First-principles data

[HSE06] C6H8O2 (C2/m): computed least direct gap = 6.91 eV, computed band gap with spin-orbit coupling = 6.88 eV